Task: estimate the DFT-PBEsol result for Sn₂ZrLa₂ in Immm, orthorhombic.
Answer: lowest optical-branch frequency at the BZ center (negative for an imaginary mode) 66.75 1/cm

Q: What does DFT-PBEsol give for GaRhRuZr in F4̄3m, cubic?
A: The lowest optical-branch frequency at the BZ center (negative for an imaginary mode) is 182.1 1/cm.

Task: estimate the PET-OMat-S (machine-learned potential) result for FeMgF₆ in R3̄, rhombohedral (+2.4% biaxial strain in the (0001) plane).
Answer: lowest optical-branch frequency at the BZ center (negative for an imaginary mode) 91.34 1/cm

Task: estimate the DFT-r2SCAN result for LuRbTe₂ in R3̄m, rhombohedral.
Answer: lowest optical-branch frequency at the BZ center (negative for an imaginary mode) 63.26 1/cm, orientationally averaged electronic relative permittivity εr,∞ 5.815, polarization-averaged long-wavelength refractive index 2.411 and refractive index difference ne − no -0.354